First-principles data

compound  symmetry  functional  remark  energy of mixing from TiIr3 and TiZn3 in the Pm-3m structure [meV/atom]
tetragonal Ir1 Ti1 Zn2  P4/mmm  GGA-PBEsol  doubtful: the cell and its end members may not have kept one structure  10.72